Simulation summary

According to r2SCAN, BaRh$_2$Zn$_5$ (No. 71) has a main component V$_{zz}$ of the EFG tensor at Ba of -9.29 ×10²¹ V/m², a η of the EFG at Ba of 0.52, a Ba NQCC (absolute value) of 53.0 MHz, a highest nuclear quadrupole resonance frequency of barium of 27.7 MHz, a main component V$_{zz}$ of the EFG tensor at Rh of 1.26 ×10²¹ V/m² and a η of the EFG at Rh of 0.45.

At the r²SCAN+rVV10 level, RbBiMgTe$_3$ (No. 11) shows a main component V$_{zz}$ of the EFG tensor at Rb of -0.90 ×10²¹ V/m², a η of the EFG at Rb of 0.03, a Rb NQCC (absolute value) of 2.90 MHz, a highest nuclear quadrupole resonance frequency of rubidium of 1.45 MHz, a main component V$_{zz}$ of the EFG tensor at Bi of -9.64 ×10²¹ V/m² and a η of the EFG at Bi of 0.03.